First-principles data

- Sc3TiCu4 (space group P4/mmm): r²SCAN unit cell volume 130.1 Å³, number of atoms in the cell 8
- V-Mn-Fe compound VMnFe2 (space group F-43m, No. 216): r²SCAN unit cell volume 196.8 Å³, number of formula units Z 4
- ZnBi2O6 (zinc bismuth oxide) (space group C2, No. 5): PBEsol unit-cell volume 230.7 Å³, number of atoms in the cell 18, volume per atom 12.82 Å³
- Na2BiAuCl6 (sodium bismuth gold chloride) (space group P1, No. 1): r2SCAN+rVV10 volume of the conventional unit cell (Z = 1) 264.9 Å³
- Cs2ScAlS4 (cesium scandium aluminum sulfide) (space group C2, No. 5): r2SCAN+rVV10 unit-cell volume 510.9 Å³, number of atoms in the cell 16
- Hf-Zr-Bi compound HfZr2Bi3 (space group Cmcm, No. 63): r²SCAN unit cell volume (Z = 4) 602.4 Å³, volume per atom 25.10 Å³
- Ag2MgSiSe2S2 (space group C2, No. 5): r²SCAN unit cell volume (Z = 2) 373.0 Å³
- Pt5Ni4Cu (space group P4/mmm): EAM (force field) cell volume (10 atoms) 126.4 Å³
- Nb5Fe (space group Cmmm): HSE06 unit-cell volume 198.1 Å³, number of formula units Z 2
- Ce-Ni-Zn compound CeNi2Zn (space group P6_3/mmc, No. 194): r²SCAN conventional cell volume 368.9 Å³, number of atoms in the cell 24
- Cs2CuMnI2Cl4 (space group Fmmm): r²SCAN cell volume V 1276 Å³, number of formula units Z 4
- Mg4TeS3 (space group Cm): HSE06 volume of the conventional unit cell 401.1 Å³, number of atoms in the cell 16
- Mg-Zn-Cd compound Mg6Zn3Cd (space group Cm, No. 8): HSEsol volume of the conventional unit cell 399.6 Å³, number of atoms in the cell 20, volume per atom 19.98 Å³
- In-Sn compound InSn (space group P4/mmm, No. 123): AM05 volume of the unit cell (Z = 1) 52.86 Å³
- CdHgSSe (space group R3m): PET-MAD-S 1.6 (machine-learned potential) volume of the unit cell (hexagonal axes) 330.1 Å³, number of formula units Z 3, volume per atom 27.51 Å³
- YAg2 (space group I4/mmm): PET-OMat (a learned potential that was trained on PBE), at its own relaxed structure and not DFT's conventional cell volume (6 atoms) 130.0 Å³, volume per atom 21.66 Å³
- Ba2HgBr6 (space group Fm-3m): r²SCAN cell volume (Z = 4) 1169 Å³
- Mg4ZnCdO6 (magnesium zinc cadmium oxide) (space group C2, No. 5): PBEsol unit cell volume (Z = 2) 242.3 Å³, volume per atom 10.10 Å³
- SrCaMgP2 (strontium calcium magnesium phosphide) (space group Cmc2_1, No. 36): LDA unit cell volume 468.6 Å³, number of formula units Z 4
- TaSi (tantalum silicide) (space group Cmcm, No. 63): MS-B86bl volume of the conventional unit cell (8 atoms) 121.0 Å³
- In2GaSb2As (space group Imm2): PBEsol unit-cell volume (Z = 2) 363.6 Å³
- chalcopyrite GaAlP2: PET-OMat-S+D3(BJ) (machine-learned potential) volume of the conventional unit cell 323.5 Å³, number of atoms in the cell 16
- W-Mo-Ni compound W2Mo3Ni (space group Pmmm, No. 47): PBEsol conventional cell volume 89.50 Å³, number of formula units Z 1
- ZrAl (space group P4/mmm): PBEsol volume of the conventional unit cell 37.48 Å³, number of atoms in the cell 2, volume per atom 18.74 Å³